InGaAl4P2Bi4 in #8 | r2SCAN+SOC | volume of the unit cell: 688.3 Å³ | number of atoms in the cell: 24 | volume per atom: 28.68 Å³
Ca2LaIr in Pnma | r2SCAN | conventional cell volume: 492.1 Å³ | number of atoms in the cell: 16 | volume per atom: 30.76 Å³
Rb2GeBr6 in P-3m1 | r2SCAN+rVV10 | unit cell volume (Z = 1): 284.6 Å³ | volume per atom: 31.62 Å³
rhombohedral RbYS<sub>2</sub> in R-3m | r2SCAN | unit cell volume (hexagonal axes): 328.8 Å³ | number of formula units Z: 3 | volume per atom: 27.40 Å³
hexagonal RbBa<sub>4</sub>Zn<sub>2</sub>Al<sub>3</sub>Bi in P-6m2 | r2SCAN | volume of the conventional unit cell: 358.5 Å³ | number of atoms in the cell: 11 | volume per atom: 32.59 Å³
cubic Rb<sub>2</sub>TeI<sub>6</sub> in Fm-3m | SCAN | unit cell volume: 1606 Å³ | number of formula units Z: 4 | volume per atom: 44.60 Å³
Nb2CSe2 in R-3m | r2SCAN+rVV10 | unit cell volume (hexagonal axes): 258.3 Å³ | number of atoms in the cell: 15
tetragonal ScTiNb<sub>2</sub>C<sub>3</sub>N in P4/nmm | r2SCAN | volume of the unit cell (Z = 2): 176.3 Å³
trigonal SnZr<sub>2</sub>S<sub>3</sub>Se<sub>3</sub> in P3m1 | MACE-MPA-0+D3(BJ) (machine-learned potential) | unit cell volume (Z = 1): 210.5 Å³ | volume per atom: 23.39 Å³
tetragonal Be<sub>4</sub>AsTe<sub>2</sub>I in I-4 | r2SCAN+rVV10 | unit cell volume (16 atoms): 344.5 Å³ | volume per atom: 21.53 Å³
triclinic C<sub>2</sub>BrNO in P-1 | SevenNet-0+D3(BJ) (machine-learned potential) (remark: doubtful: it relaxed to a cell whose proportions differ from the given one's by over 8%) | unit cell volume (10 atoms): 176.5 Å³ | volume per atom: 17.65 Å³
CuV2O6 in P-1 | PBEsol | unit cell volume (Z = 1): 113.9 Å³
cubic Cs<sub>2</sub>KNiF<sub>6</sub> in Fm-3m | r2SCAN+U | volume of the unit cell: 721.6 Å³ | number of formula units Z: 4 | volume per atom: 18.04 Å³
orthorhombic Ta<sub>2</sub>VSi<sub>6</sub> in C222 | PBE | cell volume (Z = 2): 254.9 Å³
orthorhombic Mg<sub>3</sub>Cd<sub>2</sub>Zn<sub>3</sub>Se<sub>8</sub> in Cmm2 | r2SCAN | volume of the conventional unit cell: 814.7 Å³ | number of formula units Z: 2
orthorhombic ordered Zn<sub>0.75</sub>Mg<sub>0.25</sub>S in Cmmm | PBEsol | unit cell volume (16 atoms): 259.5 Å³
rhombohedral KRbSn<sub>2</sub>O<sub>3</sub> in R-3m | PBEsol | conventional cell volume (hexagonal axes, Z = 3): 463.9 Å³
Si2SnGe in P4/mmm | r2SCAN | unit cell volume: 80.33 Å³ | number of formula units Z: 1
tetragonal TaAl in P4/mmm | PET-OMat-S (machine-learned potential) | unit cell volume (Z = 1): 33.61 Å³
monoclinic SrC<sub>2</sub> in C2/m | HSE06 | unit cell volume: 232.9 Å³ | number of atoms in the cell: 12 | volume per atom: 19.41 Å³
ZnCo2O4 in Fd-3m | r2SCAN | unit-cell volume: 523.6 Å³ | number of atoms in the cell: 56
tetragonal Ag<sub>2</sub>SrO<sub>2</sub> in I4<sub>1</sub>/amd | r2SCAN+rVV10 | unit cell volume (Z = 4): 326.4 Å³
cubic ZrNbV<sub>4</sub> in F-43m | PET-OMAD-S (machine-learned potential) | volume of the conventional unit cell (24 atoms): 366.3 Å³ | volume per atom: 15.26 Å³
tetragonal Sr<sub>2</sub>RuNbO<sub>6</sub> in P4/mbm | PBEsol | cell volume (Z = 2): 248.2 Å³
MgMoCo in Pc | r2SCAN | unit cell volume (Z = 26): 1266 Å³
orthorhombic Cu<sub>3</sub>AuBe<sub>2</sub> in C222<sub>1</sub> | r2SCAN | unit cell volume: 270.5 Å³ | number of atoms in the cell: 24
B7O9F3 in P1 | r2SCAN+rVV10 | volume of the conventional unit cell (Z = 1): 218.3 Å³
Zr2InGa in P4/mmm | r2SCAN | volume of the conventional unit cell (4 atoms): 81.16 Å³
rhombohedral RbCd<sub>4</sub>P<sub>2</sub>Bi in R-3m | r2SCAN+rVV10 | conventional cell volume (hexagonal axes, Z = 3): 662.5 Å³
trigonal Zr<sub>2</sub>Rh<sub>3</sub>Cd in P-3m1 | r2SCAN | unit cell volume (Z = 1): 102.4 Å³
hexagonal NbAuAl in P6<sub>3</sub>/mmc | OFR2 | unit cell volume: 98.56 Å³ | number of formula units Z: 2
orthorhombic BaCaZr<sub>2</sub>O<sub>6</sub> in Cmmm | PBE | unit cell volume: 287.6 Å³ | number of formula units Z: 2 | volume per atom: 14.38 Å³